At the r2SCAN meta-GGA level, Er3Al5O12 (Ia-3d) shows an Er RMS displacement per axis at 298 K of 0.058 Å, an Al RMS displacement per axis at 298 K of 0.057 Å and an O RMS displacement per axis at 298 K of 0.065 Å.

At the r2SCAN meta-GGA level, lithium chloride (P6₃mc) shows a Li RMS displacement per axis at 298 K of 0.171 Å and a Cl RMS displacement per axis at 298 K of 0.154 Å.